Within PBEsol, indium aluminum gallium telluride (In5AlGa2Te8) (C2, #5) is found to have a conventional cell volume of 940.5 Å³, a number of formula units Z of 2 and a volume per atom of 29.39 Å³. Within r2SCAN, strontium yttrium palladium antimonide (Sr2YPd4Sb3) (P-4m2, #115) is found to have a conventional cell volume of 239.4 Å³ and a number of formula units Z of 1. TlScSe2 (R-3m) was studied in r²SCAN+rVV10, where its conventional cell volume (hexagonal axes, 12 atoms) equals 308.4 Å³. Within LDA, titanium orthosilicate (I4_1md, #109) is found to have a conventional cell volume (Z = 4) of 213.2 Å³. Within PET-OMAD-S+D3(BJ) (machine-learned potential), WSSe (P3m1, #156) is found to have a conventional cell volume of 211.8 Å³, a number of formula units Z of 4 and a volume per atom of 17.65 Å³. Within SOGGA, BaLiPt intermetallic (P4/nmm, #129) is found to have a conventional cell volume of 138.6 Å³ and a number of atoms in the cell of 6. Within HSE06, Na2ZnGeS3Te (Cm, #8) is found to have a conventional cell volume (16 atoms) of 389.8 Å³ and a volume per atom of 24.36 Å³. Ti5Fe4Au intermetallic (P4/mmm, #123) was studied in r2SCAN, where its conventional cell volume (Z = 1) equals 135.3 Å³. Within PET-OMAD-S (machine-learned potential), wurtzite zinc telluride (P6_3mc, #186) is found to have a conventional cell volume (4 atoms) of 112.1 Å³. Sc2VB4N (R-3m, #166) was studied in r2SCAN, where its conventional cell volume (hexagonal axes, Z = 3) equals 226.1 Å³. Ta4Pt intermetallic (Fmmm, #69) was studied in PBEsol, where its conventional cell volume equals 341.6 Å³ and its number of formula units Z equals 4. PbSn3Se2S2 (Cmmm, #65) was studied in LDA, where its conventional cell volume (Z = 2) equals 399.0 Å³. zirconium telluride (Zr11Te8) (C2/m, #12) was studied in r²SCAN+rVV10, where its conventional cell volume (Z = 2) equals 1018 Å³. lutetium copper selenide (LuCuSe2) (P6_3mc, #186) was studied in r2SCAN, where its conventional cell volume equals 178.6 Å³ and its number of atoms in the cell equals 8. CsPt2Sn2 intermetallic (I4/mmm, #139) was studied in PBE, where its conventional cell volume (Z = 2) equals 305.2 Å³. Within PBEsol, Mo2IrCo intermetallic (P3m1, #156) is found to have a conventional cell volume (4 atoms) of 55.48 Å³.